Crystal; Symmetry; System; experimental value; Functional; Remark; Result
rhombohedral rubidium lutetium oxide RbLuO2; R-3m; -; density 7.6 g/cm³; DFT-r2SCAN; -; "shear modulus 57.7 GPa; Young's modulus (Y) 144 GPa; transverse contraction ratio 0.25; volumetric mass density 7.47 g/cc; B 93.7 GPa; universal anisotropy index A^U 0.76"
monoclinic calcium aluminum germanide Ca3Al2Ge4; C2/m; -; -; DFT-r2SCAN; -; "L* 70; redness (a*) 3; yellowness (b*) -4; chroma in the CIE L*a*b* colour space 5"
orthorhombic Nb2S2ICl; Imm2; -; -; DFT-r2SCAN; -; "hull distance 33 meV/atom; cohesive energy per atom 4.79 eV/atom; volumetric mass density 4.86 g/cc; heat of formation with spin-orbit effects included -1.227 eV/atom"
2H-YCuO2; P63/mmc; -; -; DFT-r2SCAN; -; compression modulus 127 GPa
cubic iron silicide Fe13Si3; Pm-3m; -; -; DFT-r2SCAN; -; "intraband plasma frequency 4.41 eV; rms Fermi velocity ⟨v_F²⟩^(1/2) 3.51 ×10⁵ m/s; resistivity–mean free path product (ρλ) 11.9 ×10⁻¹⁶ Ω m²; current spin polarisation P 73 %"
monoclinic ZnSnAsP; Cc; electrons as charge carriers; -; r2SCAN + spin-orbit coupling; The undoped crystal's own electrons and holes change the coefficient by 10 μV/K or more up to 10¹⁸ per cm³ at 900 K, and the second set's often at heavier doping and lower temperature too. Those values hang on the gap, and on giving electrons and holes the same relaxation time. r2SCAN usually makes a gap too narrow. HSE06 gives these bands a gap of 1.14 eV; "maximum PF/τ at room temperature 11 ×10¹⁰ W/(m K² s); maximum PF/τ at 600 K 37 ×10¹⁰ W/(m K² s); maximum PF/τ at 900 K 73 ×10¹⁰ W/(m K² s)"
tetragonal Bi2OS2; P4/nmm; +1.5% isotropic strain within the (110) plane; -; rVV10; -; wavenumber of the lowest-lying optical phonon at the Brillouin zone centre (negative if imaginary) -53.29 cm-1
trigonal GaB2NSb2; P3m1; -; -; SOGGA; -; electronic density of states near the Fermi level (within about 0.2 eV) 0.088 states/eV per atom
SrSc(PO4)2; C2/m; -; -; DFT-HSE06; -; size of the largest magnetic moment inside any oxygen atomic sphere 0.36 Bohr magnetons
Li2UCl5; Pmmn; -; -; DFT-HSE06; -; calculated VBM–CBM gap 3.06 eV
tetragonal NpOS; P4/nmm; -; -; DFT-r2SCAN; -; calculated band gap of the insulating spin channel 1.21 eV
D03 Fe3Al; -; -; -; MACE-MPA-0 (machine-learned potential); -; cell volume per atom 12.1 Å³ per atom
tetragonal Mo-Fe-Rh compound MoFeRh14; P4/mmm; neutral iron on the rhodium site (site 4 of 5), 32 atoms per supercell; -; optPBE-vdW; -; "electronic density of states near the Fermi level (within about 0.4 eV) 1.259 states/eV per atom; spin polarisation of the electronic states near the Fermi level 2.14 %; largest local magnetic moment (spin contribution) 2.855 Bohr magnetons"
monoclinic Zn-Al-Sn compound Zn11AlSn; C2/m; -; -; DFT-r2SCAN; -; "width of the hyperbolic frequency range 0.00 eV; average interband contribution to Im(ε) in the 800–2500 nm range 129"
rhombohedral lithium chromium oxide Li3Cr4O8; R-3m; -; -; r2SCAN+U; -; formation energy -2.31 eV/atom
hexagonal Ta4AlC3(0001) on orthorhombic LaOS(110); -; -; -; r2SCAN+rVV10; -; "shortest film–substrate distance 2.47 angstrom; interface dipole Δ 1.17 eV"
monoclinic magnesium gallium fluoride MgGa2F6; C2/c; -; -; DFT-r2SCAN; -; r²SCAN energy gap without spin-orbit interaction 4.65 eV
monoclinic La2SiO5; P2_1/c; -; -; r2SCAN+rVV10; -; "volumetric mass density 5.55 g/cc; E_hull (compound itself excluded from the hull) -32 meV/atom; cohesive energy per atom 7.09 eV/atom"
tetragonal CrO2(100) on tetragonal Bi2OS2(001); -; -; -; r2SCAN+rVV10; this method failed a lab check: work of separation; W_sep 0.424 J/m2
rhombohedral Tl3SbS3; R3m; substitutional fluorine on the sulfur site; -; r2SCAN+rVV10 with HSE06 band edges; -; "(-1/+1) defect level above the top of the valence band 1.50 eV; (-1/+1) defect level below the bottom of the conduction band 0.43 eV"
cubic La-Co-Sn compound La3CoSn; Pm-3m; +1.6% isotropic strain within the (111) plane; -; DFT-r2SCAN; -; wavenumber of the lowest-lying optical phonon at the Brillouin zone centre (negative if imaginary) 57.99 cm-1
tetragonal aluminum bismuth antimonide Al2BiSb; I-42d; holes; -; HSE06 + spin-orbit coupling; -; "maximum PF/τ at room temperature 4.7 ×10¹⁰ W/(m K² s); maximum PF/τ at 600 K 13 ×10¹⁰ W/(m K² s); maximum PF/τ at 900 K 25 ×10¹⁰ W/(m K² s)"
tetragonal Zr-Nb-Bi compound ZrNbBi; I4/mmm; -; -; PET-OMat-S (machine-learned potential); -; wavenumber of the lowest-lying optical phonon at the Brillouin zone centre (negative if imaginary) 60.74 cm-1
KCr(PO4)F; Pna21; -; -; r2SCAN+U; -; "hull distance 0.0 meV/atom; volumetric mass density 3.20 g/cc"
hexagonal calcium gold antimonide CaAuSb; P6_3mc; ε = +2.4% along [1-100], all other strain components zero; -; DFT-r2SCAN; -; "average nearest-neighbor distance 2.901 angstrom; minimum first-shell distance around Au 2.752 angstrom; longest center-to-vertex distance in the Au coordination polyhedron 3.533 angstrom"
tetragonal Nb-Al-Mn compound NbAl2Mn3; P4/mmm; constrained to the HfAl2Mn3 lattice; -; DFT-PBEsol; doubtful: it relaxed to a cell whose proportions differ from the given one's by over 8%; "electronic density of states near the Fermi level (within about 0.2 eV) 0.897 states/eV per atom; spin polarisation of the electronic states near the Fermi level -73.25 %; largest local magnetic moment (spin contribution) 2.196 Bohr magnetons"
Mo3Al8; C2/m; -; -; DFT-r2SCAN; -; formation energy -0.37 eV/atom
trigonal Cd5HgSTe5; P3m1; -; -; TM; doubtful: it includes the strain energy of another functional's geometry; formation energy -0.31 eV/atom
CuSbTeSe; P21/m; -; -; DFT-r2SCAN; -; calculated Kane energy EP of the lowest direct interband transition 0.14 eV
monoclinic Fr2MoO2S2; C2/c; -; -; r2SCAN+rVV10; -; formation energy -1.72 eV/atom
orthorhombic Ti-Nb-Ir compound TiNb2Ir5; Pbam; -; -; DFT-r2SCAN; -; "main component Vzz of the EFG tensor at Ti 1.68 ×10²¹ V/m²; electric field gradient asymmetry η at the titanium nucleus 0.97; modulus of the titanium nuclear quadrupole coupling e²Qq/h 10.0 MHz; highest-frequency Ti NQR line 1.93 MHz; main component Vzz of the EFG tensor at Nb -1.66 ×10²¹ V/m²; electric field gradient asymmetry η at the niobium nucleus 0.63"
Y4CuPSe2; P2/m; -; -; DFT-r2SCAN; -; resistivity × MFP, worst axis 34.3 ×10⁻¹⁶ Ω m²